Computed values

| Crystal | Symmetry | Case | Method | Result |
|---|---|---|---|---|
| ordered TiRhAs0.5P0.5 | P-4m2, No. 115 | lattice parameters set to Zr2Rh2AsP values | DD-RSH-CAM | theoretical bandgap 1.38 eV |
| K2MgH3F | Immm | - | DFT-r2SCAN | me* 0.54 m0 |